[r2SCAN meta-GGA] In₂MgSn₅ [#44], 119Sn Mössbauer spectrum: ⟨δ⟩ relative to CaSnO₃ or SnO₂ = 2.82 mm/s
[r2SCAN meta-GGA] Sr2ScIr4Sn3 [P-4m2], 119Sn Mössbauer spectrum: ⟨δ⟩ relative to CaSnO₃ or SnO₂ = 1.54 mm/s
[r2SCAN meta-GGA] IrLaPdSn₂ [#11], 119Sn Mössbauer spectrum: ⟨δ⟩ relative to CaSnO₃ or SnO₂ = 1.63 mm/s
[r2SCAN meta-GGA] LiNdSn [#186], 119Sn Mössbauer spectrum: ⟨δ⟩ relative to CaSnO₃ or SnO₂ = 1.79 mm/s
[r2SCAN meta-GGA] La₂Sc₃Sn₄ [#14], 119Sn Mössbauer spectrum: ⟨δ⟩ relative to CaSnO₃ or SnO₂ = 1.86 mm/s
[r2SCAN meta-GGA] AuCuLaSn₂ [#129], 119Sn Mössbauer spectrum: ⟨δ⟩ relative to CaSnO₃ or SnO₂ = 1.86 mm/s
[r2SCAN meta-GGA] BiNiSn₆ [#12], 119Sn Mössbauer spectrum: ⟨δ⟩ relative to CaSnO₃ or SnO₂ = 2.44 mm/s
[r2SCAN meta-GGA] AuIn₃S₈Sn₂ [#160], 119Sn Mössbauer spectrum: ⟨δ⟩ relative to CaSnO₃ or SnO₂ = 2.54 mm/s
[r2SCAN meta-GGA] La2MgPd4Sn3 [P-4m2], 119Sn Mössbauer spectrum: ⟨δ⟩ relative to CaSnO₃ or SnO₂ = 1.68 mm/s
[r2SCAN meta-GGA] Mn₃NiO₂₄P₆Sn₂ [#1], 119Sn Mössbauer spectrum: ⟨δ⟩ relative to CaSnO₃ or SnO₂ = 0.03 mm/s
[r2SCAN meta-GGA] GeIr₂SnTa₂ [#6], 119Sn Mössbauer spectrum: ⟨δ⟩ relative to CaSnO₃ or SnO₂ = 1.31 mm/s